First-principles data

Zr2MnCu [I4/mmm] | MACE-MPA-0 (machine-learned potential) | volume of the conventional unit cell (Z = 2): 138.4 Å³
Mg8IrGa2 [C2/m] | r2SCAN | volume of the unit cell: 425.9 Å³ | number of formula units Z: 2 | volume per atom: 19.36 Å³
ZnIn2 [Cmmm] | r2SCAN | conventional cell volume (12 atoms): 267.9 Å³
CuSn2As3 [Cc] | r²SCAN+rVV10 | unit cell volume: 605.5 Å³ | number of atoms in the cell: 24